DFT results

orthorhombic C12H8N4O [Fdd2, orthorhombic] was studied in HSE06, where its calculated band gap equals 4.51 eV.
monoclinic TlLa2NaTe4 [P2/m, monoclinic] was studied in r2SCAN, where its calculated band gap equals 1.40 eV.
orthorhombic Zn3SeS2 [Cmc21, orthorhombic] was studied in r2SCAN, where its calculated band gap equals 2.47 eV.
Within r2SCAN, tetragonal AlGa2In3P6 [P-4m2, tetragonal] (on the lattice of In3Ga2AlAs6) is found to have a calculated band gap of 0.93 eV.